First-principles data

Calculations on sodium lithium antimonide (Na₂LiSb) (space group P6₃/mmc) with PBE yield a cell volume of 209.2 Å³ and a number of atoms in the cell of 8.
With r2SCAN+rVV10, we obtain for zirconium bismuth sulfide (Zr₅Bi₃S) (space group P6₃/mcm) a cell volume (Z = 2) of 393.8 Å³ and a volume per atom of 21.88 Å³.
Calculations on magnesium copper aluminum telluride (Mg₂CuAlTe₄) (space group I4̄2m) with PBEsol yield a cell volume of 479.2 Å³ and a number of formula units Z of 2.
Calculations on BSCl (space group P2₁/m) with LDA yield a cell volume of 104.6 Å³ and a number of formula units Z of 2.
Calculations on Fe3Pd4Ni (space group I4/mmm) with r2SCAN yield a cell volume (16 atoms) of 216.0 Å³.
With revTPSS, we obtain for magnesium silver aluminum germanide (Mg₃AgAl₃Ge₂) (space group P6̄2m) a cell volume of 160.9 Å³ and a number of atoms in the cell of 9.
With PBEsol, we obtain for ordered CsAcSe₀.₅S₁.₅ (space group Pm) a cell volume of 277.4 Å³ and a number of atoms in the cell of 8.
Calculations on magnesium oxide with r2SCAN yield a cell volume (8 atoms) of 74.32 Å³ and a volume per atom of 9.290 Å³.